DFT results

F2Mg (I41/amd, No. 141), F diffusing interstitially, ion charge: -1, path: the easiest that leads in all three directions | r2SCAN on a learned potential's paths | migration energy for three-dimensional diffusion: 0.08 eV
CsLi2TeCl (I4mm) | r2SCAN+rVV10 | formation energy: -1.6 eV/atom
Au2GaY3 (P4/mmm, No. 123), [100] axis strained by +1.5%, remaining dimensions unchanged | r2SCAN meta-GGA | frequency of the lowest Γ-point optical mode (negative values denote imaginary frequencies): 43.08 1/cm
Ba2La2O12W2Zn (R-3, No. 148) | r2SCAN meta-GGA | valence-band hole effective mass within the ab plane: 3.7 m_0 | hole eff. mass (c direction): 34 m_0
a-Al0.5Si0.5O0.7N0.7/4H-SiC insulator-semiconductor interface | r2SCAN meta-GGA (remark: a learned potential made the glass) | insulator mass density ρ: 2.60 g/cc | optical permittivity of the dielectric: 3.02
CuSbSr (P63/mmc, No. 194), Mg atom occupying a Cu lattice site | r2SCAN+rVV10 with HSE06 band edges | (0/1+) charge transition level above the VBM: 0.37 eV | (0/1+) charge transition level below the CBM: 0.03 eV
Ba2La3NbO15Ti3 (P3c1, No. 158) | r2SCAN meta-GGA | energy above hull (E_hull): 7 meV/atom | atomization energy per atom: 6.79 eV/atom | calculated density: 6.10 g/cc
Ba6Ga5N (R-3c, No. 167), Cd atom occupying a Ga lattice site (4-fold site), 1 out of 10 | r2SCAN meta-GGA | cell length a: 7.966 Å | c-axis length: 42.08 Å | average distance from the impurity site to the 4 nearest atoms: 2.853 Å | relative change in mean atomic volume: 1.643 %
Fe3Ni2Pd2 (Cmmm, No. 65) | r2SCAN meta-GGA | Pd quadrupolar coupling constant CQ (absolute value): 57.5 MHz | position of the highest-frequency peak in the palladium NQR spectrum: 17.1 MHz
Li16N8Nb2O (R-3, No. 148) | r2SCAN meta-GGA | vibrational contribution to the free energy at 50 K: 79 meV/atom | vibrational contribution to the free energy at 100 K: 78 meV/atom | vibrational contribution to the free energy at 200 K: 74 meV/atom | vibrational contribution to the free energy at 298 K: 63 meV/atom | vibrational contribution to the free energy at 600 K: -4 meV/atom | vibrational contribution to the free energy at 1000 K: -147 meV/atom
ordered Hg0.5Zn0.5S (Pmn21, No. 31), Zn vacancy | HSE06 hybrid DFT | (0/2+) charge transition level above the VBM: 0.44 eV | (0/2+) charge transition level below the CBM: 1.06 eV | (2−/0) charge transition level above the VBM: 0.70 eV | (2−/0) charge transition level below the CBM: 0.79 eV
BaBe3O4(10-14) surface (P6322, No. 182) | r2SCAN meta-GGA | surface energy per unit area: 1.2 J m-2
Cd3Hg2S4Se (I-4m2, No. 119) | r2SCAN+rVV10 | energy above hull (E_hull): 20 meV/atom | atomization energy per atom: 2.60 eV/atom | calculated density: 6.06 g/cc | spin-orbit-corrected formation energy per atom: -0.555 eV/atom
luzonite Ga0.75Al0.25As, 600 K | r2SCAN meta-GGA | phonon thermal conductivity: 16 W m-1 K-1 | isotopically pure lattice thermal conductivity: 16 W m-1 K-1 | lattice thermal conductivity κL for 100 nm grains: 7.7 W m-1 K-1 | lattice thermal diffusivity (D_lat): 8.8 mm²/s | heat capacity at constant volume (Cv): 1.78 MJ/(m³ K) | heat-capacity-weighted anharmonic phonon linewidth as a percentage of frequency: 0.93
Ca7Nb8O24 (Pm, No. 6) | r2SCAN meta-GGA | volume per atom: 12 Å^3/atom
CdP2 (I4122, No. 98) | HSE06 with spin–orbit coupling | undoped a-axis Seebeck coefficient at 900 K: 173 μV K⁻¹ | undoped thermopower at 900 K with ∇T along c: -422 μV K⁻¹